Calculated properties

r²SCAN with HSE06 band edges gives Si vacancy in BeSiAsP (space group Cc) (remark: further charges may be stable) a zero-phonon line (ZPL) for electron capture at q = +1 of 1.04 eV, a reorganization energy for electron capture by the q = +1 defect of 0.35 eV, a mean phonon energy ħω for electron capture at q = +1 of 32 meV, a lower-bound estimate of the Huang–Rhys parameter S for electron trapping in charge state +1 of 11.2, a classical energy barrier to non-radiative electron capture by the defect in charge state +1 of 0.34 eV and a free-to-bound emission peak (radiative electron capture, initial q = +1) of 0.69 eV.